According to PET-OMAD-S (machine-learned potential), W₂MoSe₉ [Cmmm, no. 65] has a unit cell volume of 754.0 Å³ and a number of formula units Z of 2. At the SevenNet-l3i5 (machine-learned potential) level, RhNiCo₂W₂ [C2, no. 5] shows a unit cell volume of 156.9 Å³, a number of formula units Z of 2 and a volume per atom of 13.07 Å³. According to DFT-HSE06, AlB₄N₅ [I4̄, no. 82] has a unit cell volume (20 atoms) of 132.5 Å³. At the r2SCAN+rVV10 level, PtHf₂Se₄Te₂ [Cm, no. 8] shows a unit cell volume of 465.5 Å³ and a number of formula units Z of 2. At the vdW-DF3-opt2 level, SrY2Te8Se2 [P-4m2] shows a unit cell volume (13 atoms) of 392.1 Å³ and a volume per atom of 30.16 Å³. According to DFT-r2SCAN, OsI₂F₄ [C2/m, no. 12] has a unit cell volume of 316.3 Å³ and a number of formula units Z of 2. According to DFT-HSE06, Cu₄Mg₄CdCa [P1̄, no. 2] has a unit cell volume of 197.1 Å³, a number of atoms in the cell of 10 and a volume per atom of 19.71 Å³. According to r2SCAN+D3(BJ), RuSb₄ [C222₁, no. 20] has a unit cell volume (Z = 4) of 501.8 Å³. According to r2SCAN+rVV10, Er2NCl3 [C2/m] has a unit cell volume of 514.1 Å³ and a number of atoms in the cell of 24. According to DFT-PBEsol, B₄PN₃ [P4̄3m, no. 215] has a unit cell volume of 58.18 Å³ and a number of atoms in the cell of 8. According to DFT-HSE06, Al₃InP₂Sb₂ [P3m1, no. 156] has a unit cell volume (8 atoms) of 208.4 Å³. At the DFT-PBEsol level, Sn₂CdMg₂S₅ [R3m, no. 160] shows a unit cell volume (hexagonal axes, Z = 3) of 613.8 Å³. At the PET-MAD-S 1.6+D3(BJ) (machine-learned potential) level, B₂NP [Amm2, no. 38] shows a unit cell volume (8 atoms) of 83.84 Å³ and a volume per atom of 10.48 Å³. At the MACE-MPA-0 (machine-learned potential) level, SnMg₂Se₄ [Cmc2₁, no. 36] shows a unit cell volume of 683.0 Å³ and a number of atoms in the cell of 28. At the PET-MAD-S 1.6 (machine-learned potential) level, LiY₆Ca [P6̄m2, no. 187] shows a unit cell volume (Z = 1) of 261.1 Å³ and a volume per atom of 32.64 Å³. According to DFT-r2SCAN, Na2La2TiV3O12 [R32] has a unit cell volume (hexagonal axes) of 1332 Å³ and a number of formula units Z of 6. At the r2SCAN+U level, Na₃CoAsO₇C [P2₁, no. 4] shows a unit cell volume (Z = 2) of 314.1 Å³. According to DFT-r2SCAN, ZrAl₂SrO₆ [I4̄2m, no. 121] has a unit cell volume of 202.8 Å³ and a number of atoms in the cell of 20. According to DFT-PBEsol, NiAs-type MgTe [P6₃/mmc, no. 194] has a unit cell volume (4 atoms) of 103.1 Å³. At the DFT (LDA) level, OsCl₂F₆ [R3̄, no. 148] shows a unit cell volume (hexagonal axes, Z = 3) of 396.4 Å³. At the r2SCAN+rVV10 level, La₂SrTe₄ [Imma, no. 74] shows a unit cell volume of 1119 Å³ and a number of formula units Z of 4. According to PET-OMAD-S (machine-learned potential), CuCs₂BrCl₆ [I4/mmm, no. 139] has a unit cell volume (20 atoms) of 587.0 Å³. At the DFT-HSE06 level, Ta2RuNiSn2 [I-42d] shows a unit cell volume of 443.3 Å³ and a number of atoms in the cell of 24. According to PET-MAD-S 1.6 (machine-learned potential), GaAgTa [P4/nmm, no. 129] has a unit cell volume of 102.4 Å³, a number of formula units Z of 2 and a volume per atom of 17.07 Å³.